Simulation summary

CsMg2Cd2As3 (Pmmm) by PBEsol => volume of the conventional unit cell (8 atoms) 212.9 Å³, volume per atom 26.61 Å³
Mg4SnSiO8 (F-43m) by PBE+D3(BJ) => volume of the conventional unit cell 587.9 Å³, number of formula units Z 4, volume per atom 10.50 Å³
Cu2Al3 (I4/mmm) by PET-MAD-S 1.6 (machine-learned potential) => volume of the conventional unit cell (10 atoms) 137.3 Å³, volume per atom 13.73 Å³
HfZrCN (Pmn21) by r2SCAN+D3(BJ) => volume of the conventional unit cell (Z = 2) 102.1 Å³
LiPuF6 (R-3) by r2SCAN => volume of the conventional unit cell (hexagonal axes) 330.7 Å³, number of atoms in the cell 24, volume per atom 13.78 Å³
A15 Nb3Pt (Pm-3n) by PBEsol => volume of the conventional unit cell (Z = 2) 135.1 Å³, volume per atom 16.89 Å³
TiCrC (R3m) by PBE => volume of the conventional unit cell (hexagonal axes) 102.7 Å³, number of atoms in the cell 9, volume per atom 11.41 Å³
NaAgIn4Sn (P4/mmm) by PBEsol => volume of the conventional unit cell (7 atoms) 171.6 Å³
Ga3NPAs (P3m1) by PBE => volume of the conventional unit cell (Z = 1) 114.3 Å³, volume per atom 19.05 Å³
BiHfOF5 (P21/m) by r2SCAN => volume of the conventional unit cell (Z = 2) 221.8 Å³, volume per atom 13.86 Å³
Nb2W2S5TeSe2 (Pm) by PBE+D3(BJ) => volume of the conventional unit cell 235.6 Å³, number of formula units Z 1, volume per atom 19.63 Å³
Mn5FeCo4 (P4/mmm) by PBEsol => volume of the conventional unit cell (Z = 1) 110.1 Å³, volume per atom 11.01 Å³
Sc2Sn (I4/mmm) by HISS => volume of the conventional unit cell 138.9 Å³, number of formula units Z 2
RuTiAl (I4mm) by PBEsol (remark: doubtful: it relaxed to a cell whose proportions differ from the given one's by over 8%) => volume of the conventional unit cell (6 atoms) 86.66 Å³, volume per atom 14.44 Å³
NbAu4 (I4/mmm) by PET-OMat-S (machine-learned potential) => volume of the conventional unit cell 179.1 Å³, number of formula units Z 2
CaAl2HfO6 (Imm2) by PBE => volume of the conventional unit cell 205.0 Å³, number of formula units Z 2
Ti6CuAlGa (P-6) by HSE06 => volume of the conventional unit cell 144.9 Å³, number of atoms in the cell 9, volume per atom 16.10 Å³
Si4Ge3C (P-43m) by PET-OMAD-S (machine-learned potential) => volume of the conventional unit cell (8 atoms) 143.2 Å³
CuIn4 (Ccce) by MACE-MPA-0 (machine-learned potential) => volume of the conventional unit cell (20 atoms) 477.1 Å³, volume per atom 23.85 Å³
B2 AuZn (Pm-3m) by PBEsol => volume of the conventional unit cell (Z = 1) 30.78 Å³
Au4AgSb (Cmmm) by PBEsol => volume of the conventional unit cell 219.0 Å³, number of formula units Z 2
ZrCuGa (P63/mmc) by OFR2 => volume of the conventional unit cell (6 atoms) 96.95 Å³, volume per atom 16.16 Å³
Sr2HfSnO6 (P4/mmm) by PBEsol => volume of the conventional unit cell 135.6 Å³, number of formula units Z 1
Al2SiO5 (Cmcm) by LDA => volume of the conventional unit cell 291.5 Å³, number of atoms in the cell 32
Mg5TaO6 (C2/m) by PBEsol (remark: doubtful: a missing or small moment may come from starting with too little spin, or none) => volume of the conventional unit cell (Z = 2) 236.0 Å³, volume per atom 9.833 Å³
SmOs2 (P63/mmc) by r2SCAN => volume of the conventional unit cell 220.2 Å³, number of atoms in the cell 12
La4Cd3Ga (R-3m) by HSE06 => volume of the conventional unit cell (hexagonal axes) 715.5 Å³, number of formula units Z 3
Sn3Ge2Se10 (C2/m) by rVV10 => volume of the conventional unit cell 767.0 Å³, number of formula units Z 2
Mg3NiIr2 (Cmmm) by r2SCAN => volume of the conventional unit cell (12 atoms) 173.8 Å³, volume per atom 14.48 Å³
TaMo (Cmmm) by PBEsol => volume of the conventional unit cell (4 atoms) 65.45 Å³, volume per atom 16.36 Å³
Co3In (P4/nmm) by r2SCAN => volume of the conventional unit cell 225.1 Å³, number of formula units Z 4
ScTaO4 (P-4m2) by SevenNet-l3i5+D3(BJ) (machine-learned potential) => volume of the conventional unit cell (Z = 1) 62.99 Å³